HfAuAl [P-6m2] by PET-OMat-S (machine-learned potential) -> volume of the unit cell (3 atoms) 54.67 Å³
Cu<sub>2</sub>HgPbS<sub>4</sub> [I-42m] by HSE06 -> volume of the unit cell (16 atoms) 356.0 Å³
Ni2In-type SrF<sub>2</sub> by r²SCAN-L -> volume of the unit cell (Z = 2) 84.06 Å³
NiPdPt<sub>2</sub>Co<sub>4</sub>O<sub>8</sub> [C2/m] by MACE-MPA-0 (machine-learned potential) -> volume of the unit cell 344.1 Å³, number of atoms in the cell 32
MnP-type PdSi [Pnma] by GGA-PBE -> volume of the unit cell (Z = 4) 120.8 Å³
CsSmGeSe<sub>4</sub> [P2<sub>1</sub>2<sub>1</sub>2<sub>1</sub>] by B3LYP -> volume of the unit cell 978.0 Å³, number of atoms in the cell 28
La<sub>2</sub>ZnGa [P4/mmm] by PET-OMat-S (machine-learned potential) -> volume of the unit cell 107.2 Å³, number of formula units Z 1, volume per atom 26.81 Å³
HfAgSi<sub>2</sub> [P4/nmm] by GGA-PBEsol -> volume of the unit cell 130.0 Å³, number of atoms in the cell 8
TiTe2 [P63mc] by r²SCAN+D3(BJ) -> volume of the unit cell (6 atoms) 165.1 Å³, volume per atom 27.51 Å³
WS<sub>2</sub> [R-3m] by HSE06+D3(BJ) -> volume of the unit cell (hexagonal axes, 9 atoms) 148.0 Å³
LiF by GGA-PBE -> volume of the unit cell (8 atoms) 67.28 Å³
Ag<sub>4</sub>Au<sub>3</sub>In<sub>2</sub> [P-1] by r²SCAN -> volume of the unit cell (9 atoms) 164.5 Å³
MgHf<sub>16</sub>Ni<sub>31</sub>Al<sub>16</sub> [I-43m] by r²SCAN -> volume of the unit cell 1779 Å³, number of formula units Z 2, volume per atom 13.90 Å³
ReF<sub>4</sub> [Fdd2] by r²SCAN -> volume of the unit cell (40 atoms) 540.4 Å³
Mg<sub>4</sub>PdAg [P4/mmm] by LDA -> volume of the unit cell 106.4 Å³, number of atoms in the cell 6
hexagonal ScRuSi by LDA -> volume of the unit cell 132.3 Å³, number of formula units Z 3